Calculated properties

[r2SCAN+rVV10] monolayer InSe on IrTe2: WF of the contact = 5.11 eV